With optPBE-vdW, we obtain for cubic NpIn3 [No. 221] a cell volume of 101.3 Å³ and a number of atoms in the cell of 4.
With r²SCAN+D4, we obtain for orthorhombic LaTeI [No. 59] a volume of the conventional unit cell (Z = 2) of 263.5 Å³ and a volume per atom of 43.91 Å³.
With HSE06 hybrid DFT, we obtain for monoclinic Mg2CdSe3 [No. 9] a cell volume of 651.0 Å³ and a number of atoms in the cell of 24.
With r2SCAN meta-GGA, we obtain for Y12Fe2Ru3Pb [Immm] a cell volume of 923.0 Å³ and a number of formula units Z of 2.
Calculations on hexagonal AlB3N4 [No. 187] with DFT-LDA yield a conventional cell volume (8 atoms) of 83.54 Å³ and a volume per atom of 10.44 Å³.
With r²SCAN+rVV10, we obtain for rhombohedral ScInSb2Se6 [No. 160] a unit-cell volume (hexagonal axes) of 782.6 Å³, a number of formula units Z of 3 and a volume per atom of 26.09 Å³.
Calculations on Zr2SiAsSeS [P-4m2] with DFT-LDA yield a conventional cell volume of 208.8 Å³ and a number of atoms in the cell of 12.
With GGA-PBE, we obtain for orthorhombic Pd5PtGeSi2 [No. 38] a cell volume V (Z = 2) of 269.6 Å³.
Calculations on trigonal Y3Sc2InN6 [No. 156] with PET-OMat-S+D3(BJ) (machine-learned potential) yield a volume of the conventional unit cell of 156.2 Å³ and a number of atoms in the cell of 12.
With PET-OMat-S+D3(BJ) (machine-learned potential), we obtain for Mg2HfO4 [C2/m] a cell volume (Z = 2) of 179.0 Å³ and a volume per atom of 12.79 Å³.
With SevenNet-l3i5 (machine-learned potential), we obtain for tetragonal In3O4Br [No. 123] a unit cell volume (Z = 1) of 131.0 Å³ and a volume per atom of 16.38 Å³.
With GGA-PBE, we obtain for orthorhombic Sn3SiO8 [No. 65] a volume of the unit cell of 275.6 Å³ and a number of formula units Z of 2.